| compound | space group | theory | remark | result |
|---|---|---|---|---|
| ZrNi₂As₂ | I4/mmm | PET-OMat-S (machine-learned potential) | - | unit cell volume (10 atoms) 150.6 Å³ |
| SnHf2O6 | C222 | PBEsol | - | conventional cell volume 437.2 Å³; number of atoms in the cell 18 |
| Sr2K2NiO2Te2 | I4/mmm | MACE-MPA-0 (machine-learned potential) | not the ground state | volume of the unit cell (Z = 2) 460.9 Å³ |
| Nb₂SnC MAX phase | P6₃/mmc | PBE | - | unit cell volume 128.4 Å³; number of formula units Z 2; volume per atom 16.05 Å³ |